DFT results

Q: What does r2SCAN give for Sr2PdPt3Sb4 [P-4m2, #115]?
A: The density of electronic states at ε_F is 0.49 per eV per atom.

Q: What does evGW@r²SCAN give for BaGe3O4 [P-62c, #190] (+2.4% biaxial strain in the (10-10) plane, other dimensions held)?
A: The calculated minimum direct energy gap is 3.857 eV.

Task: estimate the r2SCAN result for MgNiGa2(BO3)4 [P-1, #2].
Answer: K_0 180 GPa

Task: estimate the r²SCAN+rVV10 result for a Ni2Si(001) (Pnma)/TeO3(10-11) (R-3c) junction.
Answer: shortest nearest-neighbour distance across the interface 1.61 Å and interface dipole potential step ΔV -0.674 eV